With r²SCAN, we obtain for the (001) surface of h-TiAl2 (terminated by 3 Al, with Ti2Al beneath) a work function of 4.09 eV.
Calculations on TbRe2SiC (Cmcm) with r²SCAN yield a states at the Fermi level per eV per atom of its element (Tb 5d) of 0.39, a states at the Fermi level per eV per atom of its element (Re 5d) of 0.65, a states at the Fermi level per eV per atom of its element (Si 3p) of 0.18 and a states at the Fermi level per eV per atom of its element (C 2p) of 0.071.
Calculations on Sr2N2H (C2/c) with PBEsol yield a lowest optical phonon at the zone centre (negative if imaginary) of 99.28 cm⁻¹.
Calculations on W4Mo3 (R3m) with PBEsol yield a lowest optical phonon at the zone centre (negative if imaginary) of 140.3 cm⁻¹, a resistivity from phonons at 300 K (in the basal plane) of 5.927 μΩ cm, a resistivity from phonons at 300 K (along c) of 5.854 μΩ cm, an electron-phonon coupling constant λ of 0.334 and an electrons' mean free path at 300 K of 14.27 nm.